First-principles data

tetragonal MgF$_2$(100)/cubic ZrN(100) interface / r2SCAN+rVV10 (remark: this method missed its lab check) / film's through-thickness static dielectric constant κ: 5.32